{"formula": "monoclinic In2HfS3", "sg": "P21/m, no. 11", "xc": "r2SCAN+rVV10", "unit-cell volume (12 atoms) [Å³]": 290.9}
{"formula": "InGaSbAs", "sg": "Cm", "xc": "r2SCAN+D3(BJ)", "unit-cell volume [Å³]": 451.4, "number of formula units Z": 4}
{"formula": "hexagonal La4CdOS6", "sg": "P63mc, no. 186", "xc": "DFT (PBE)", "unit-cell volume [Å³]": 548.3, "number of atoms in the cell": 24, "volume per atom [Å³]": 22.85}
{"formula": "orthorhombic WVC2", "sg": "Pmm2, no. 25", "xc": "DFT (r2SCAN)", "unit-cell volume (4 atoms) [Å³]": 39.38}
{"formula": "Ti6Al2C", "sg": "P-62m", "xc": "r2SCAN+SOC", "unit-cell volume (Z = 1) [Å³]": 135.3}
{"formula": "Pb2LaTaO6", "sg": "R-3", "xc": "PW91", "unit-cell volume (hexagonal axes) [Å³]": 476.4, "number of atoms in the cell": 30}
{"formula": "rhombohedral GeP3", "sg": "R-3m, no. 166", "xc": "r2SCAN+D4", "unit-cell volume (hexagonal axes, 24 atoms) [Å³]": 425.8}
{"formula": "Sc5Co", "sg": "P-1", "xc": "DFT (r2SCAN)", "unit-cell volume (6 atoms) [Å³]": 129.6}
{"formula": "tetragonal Hf2VPd2", "sg": "I4/mmm, no. 139", "xc": "DFT (PBEsol)", "unit-cell volume (10 atoms) [Å³]": 170.7, "volume per atom [Å³]": 17.07}
{"formula": "tetragonal MgMn2Pd5", "sg": "I4/mmm, no. 139", "xc": "DFT (r2SCAN)", "unit-cell volume (16 atoms) [Å³]": 240.3, "volume per atom [Å³]": 15.02}
{"formula": "orthorhombic ScMn2Ir3Si3", "sg": "Pnma, no. 62", "xc": "DFT (r2SCAN)", "unit-cell volume [Å³]": 531.0, "number of formula units Z": 4}
{"formula": "Cr3Si-type V3Ni", "xc": "DFT (PBEsol)", "unit-cell volume (8 atoms) [Å³]": 98.00}
{"formula": "tetragonal Ta8Os", "sg": "I4/mmm, no. 139", "xc": "r2SCAN+rVV10", "unit-cell volume [Å³]": 311.9, "number of atoms in the cell": 18}
{"formula": "cubic FeCo6Cu", "sg": "Fm-3m, no. 225", "xc": "DFT (r2SCAN)", "unit-cell volume [Å³]": 353.6, "number of formula units Z": 4, "volume per atom [Å³]": 11.05}
{"formula": "cubic HfSi5N8", "sg": "F-43m, no. 216", "xc": "WC", "unit-cell volume (56 atoms) [Å³]": 516.6}
{"formula": "cubic Cr2Ir", "sg": "Fd-3m, no. 227", "xc": "MACE-MPA-0 (machine-learned potential)", "unit-cell volume [Å³]": 301.8, "number of formula units Z": 8}
{"formula": "1T-TiTe2", "sg": "P-3m1", "xc": "DFT (PBEsol)", "unit-cell volume (Z = 1) [Å³]": 76.17}
{"formula": "Y3Ir7B2", "sg": "R-3m", "xc": "DFT (r2SCAN)", "unit-cell volume (hexagonal axes, Z = 3) [Å³]": 564.8}
{"formula": "cubic BaSnO3", "sg": "Pm-3m, no. 221", "xc": "DFT (r2SCAN)", "unit-cell volume (5 atoms) [Å³]": 70.73, "volume per atom [Å³]": 14.15}
{"formula": "hexagonal Zr2Te", "sg": "P63/mmc, no. 194", "xc": "DFT (LDA)", "unit-cell volume (Z = 2) [Å³]": 137.5}
{"formula": "MgCd2ZnTe2S2", "sg": "Cmm2", "xc": "SCAN+rVV10", "unit-cell volume [Å³]": 436.6, "number of formula units Z": 2}
{"formula": "BaS", "sg": "P63/mmc", "xc": "PET-OMAD-S (machine-learned potential)", "unit-cell volume [Å³]": 125.2, "number of atoms in the cell": 4, "volume per atom [Å³]": 31.30}
{"formula": "Cs2AuInBr6", "sg": "Fm-3m", "xc": "DFT (LDA)", "unit-cell volume (40 atoms) [Å³]": 1246}
{"formula": "tetragonal RuPt", "sg": "P4/mmm, no. 123", "xc": "vdW-DF-cx", "unit-cell volume (Z = 1) [Å³]": 28.64}
{"formula": "CuAgSn6", "sg": "R-3", "xc": "DFT (r2SCAN)", "unit-cell volume (hexagonal axes) [Å³]": 590.8, "number of atoms in the cell": 24}
{"formula": "rhombohedral PbSn(BO3)2", "sg": "R-3, no. 148", "xc": "r2SCAN+rVV10", "unit-cell volume (hexagonal axes, Z = 3) [Å³]": 359.4, "volume per atom [Å³]": 11.98}
{"formula": "monoclinic SnZnSi2O6", "sg": "C2/c, no. 15", "xc": "PET-OMAD-S (machine-learned potential)", "unit-cell volume (40 atoms) [Å³]": 534.6, "volume per atom [Å³]": 13.36}
{"formula": "rhombohedral Ti2PtAl3", "sg": "R-3m, no. 166", "xc": "TM", "unit-cell volume (hexagonal axes, Z = 3) [Å³]": 277.4}
{"formula": "orthorhombic Cs2TaPAs", "sg": "Immm, no. 71", "xc": "DFT (PBE)", "unit-cell volume (10 atoms) [Å³]": 382.2, "volume per atom [Å³]": 38.22}
{"formula": "monoclinic Ba3CuGa2", "sg": "C2/c, no. 15", "xc": "DFT (r2SCAN)", "unit-cell volume (24 atoms) [Å³]": 799.7}
{"formula": "monoclinic C6H12", "sg": "P21/c, no. 14", "xc": "r2SCAN+D3(BJ)", "unit-cell volume (Z = 4) [Å³]": 533.2}
{"formula": "trigonal Na2PO8Cl", "sg": "P3, no. 143", "xc": "MACE-MPA-0 (machine-learned potential)", "unit-cell volume [Å³]": 299.1, "number of atoms in the cell": 12, "volume per atom [Å³]": 24.93}